- SnNiAg2F8 (space group P2/m): r²SCAN+U largest spin moment within a sphere 1.71 μB
- NiFeSi (space group Pnma): r2SCAN largest spin moment within a sphere 2.32 μB, mean spin splitting in the top 1 eV of filled states 0.054 eV, mean spin splitting in the bottom 1 eV of empty states 0.079 eV, largest spin polarisation of a current 12 %
- OsCa2Li3O6 (space group C2/m): r2SCAN largest spin moment within a sphere 1.42 μB
- V2S (space group P4/nmm): r²SCAN+rVV10 largest spin moment within a sphere 0.62 μB
- Ni2Cu3Li5O10 (space group P-1): r²SCAN+U largest spin moment within a sphere 0.79 μB
- Tl2CuHgBr6 (space group C2/m): r²SCAN+U+rVV10 largest spin moment within a sphere 0.44 μB
- Cu2Pt9Mn (space group P4/mmm): r2SCAN largest spin moment within a sphere 4.08 μB
- GaFeTeO6 (space group P-31c): r²SCAN+U largest spin moment within a sphere 4.10 μB, mean spin splitting in the top 1 eV of filled states 0.020 eV, mean spin splitting in the bottom 1 eV of empty states 0.008 eV, best other order less best altermagnet 7.8 meV per magnetic atom
- Mn4OF6 (space group P42/nmc): r²SCAN+U largest spin moment within a sphere 4.18 μB, best other order less best altermagnet -0.9 meV per magnetic atom
- Ir3MnSc2 (space group P6_3/mmc): r2SCAN largest spin moment within a sphere 3.21 μB, best other order less best altermagnet -80 meV per magnetic atom
- Pt6IrFe2 (space group Fmmm): r2SCAN largest spin moment within a sphere 3.48 μB
- WCr2F8 (space group P-1): r²SCAN+U largest spin moment within a sphere 3.13 μB
- Sc2I3Cl (space group C2/m): r²SCAN+rVV10 largest spin moment within a sphere 0.57 μB
- Zn2Rh4MnGe (space group P4/mmm): r2SCAN largest spin moment within a sphere 3.94 μB
- OsNaKCl6 (space group P312): r²SCAN+rVV10 largest spin moment within a sphere 1.19 μB
- La2FeAgC (space group P4/mmm): r2SCAN largest spin moment within a sphere 2.11 μB